First-principles data

crystal, symmetry, system, theory, result
Pt9SnSb2, P2/m, -, r2SCAN, ⟨q_Bader⟩(Pt) -0.36 e; ⟨q_Bader⟩(Sn) 1.27 e; ⟨q_Bader⟩(Sb) 1.00 e
CaZrSi6O15·2H2O, C2/m, -, r2SCAN, density 2.56 g/cm³
K2Hf3OF12, R-3m, -, r2SCAN, energy above hull (E_hull) 0.0 meV atom⁻¹; cohesive energy per atom 5.81 eV per atom; density 5.87 g/cm³; SOC-corrected formation energy -3.912 eV per atom
HCoO2, R-3m, "(10-10) surface, 6.6 Å film", r2SCAN, WF 5.12 eV
La2AgC, Cmcm, -, r2SCAN, imaginary part of the interband dielectric function at 3 eV 10; imaginary part of the interband dielectric function at 5 eV 5.2
Ge3SSe3Te2, P3m1, under biaxial strain of -3.6% in the (0001) plane, r²SCAN+D3(BJ), perpendicular strain ε⊥ along the (0001) normal 3.406 %
ScPd4CuGa2, P4/mmm, -, r2SCAN, imaginary part of the interband dielectric function at 3 eV 13; imaginary part of the interband dielectric function at 5 eV 6.7
Sn4S5, P213, -, r²SCAN+rVV10, density 4.32 g/cm³; signed distance to the hull of all other phases (positive above) 104 meV atom⁻¹; cohesive energy per atom 3.67 eV per atom
O1-NiO2, P-3m1, at 600 K, r²SCAN+U+rVV10, "lattice thermal conductivity along the a axis within a single 100 nm grain 99 W/m·K; single-grain lattice thermal conductivity κl (b axis, 100 nm grain) 99 W/m·K; c-axis κph within one 100 nm crystallite 1.5 W/m·K"
KHgPd2F8, P-1, -, r2SCAN, K 3p PDOS per atom integrated over occupied states 6.0; occupied K 3p band center relative to the Fermi level -10.83 eV; Hg 5d PDOS per atom integrated over occupied states 9.9; occupied Hg 5d band center relative to the Fermi level -5.26 eV; Pd 4d PDOS per atom integrated over occupied states 8.1; occupied Pd 4d band center relative to the Fermi level -2.15 eV
Ag4CuSi, P4/mmm, -, PBEsol, ρ(300 K) 9.6 μΩ-cm
Hf3Zr3CoGa2, P-62m, -, r2SCAN, volume per atom 19.4 A^3/atom
LaMg2Al10, Fmmm, -, r2SCAN, orbital-resolved DOS at EF for La 5d (eV⁻¹ per La atom) 0.77; orbital-resolved DOS at EF for La 4f (eV⁻¹ per La atom) 0.17; orbital-resolved DOS at EF for Al 3p (eV⁻¹ per Al atom) 0.30
Ti2Pt9Ge, P4/mmm, "neutral Ti monovacancy, 24-site supercell", SCAN, N(E) within ~0.4 eV of EF 0.506 states/eV per atom
MnAu8Ga2, C2/m, -, r2SCAN, minimum Au–Ga interatomic distance 2.65 angstrom; minimum Mn–Au interatomic distance 2.76 angstrom
Cs3PdPb4, Pmmn, -, r2SCAN, g(EF) 0.28 per eV per atom